1. orthorhombic Mg3Cr2O8 (No. 20): r2SCAN+SOC spin magnetisation 0.16 T
2. BaCo4B4 (P42/n): r2SCAN+SOC spin magnetisation 0.24 T
3. monoclinic CoPd4Pt (No. 12): r2SCAN+SOC spin magnetisation 0.53 T
4. Y2FeB (R3m): r2SCAN+SOC spin magnetisation 0.15 T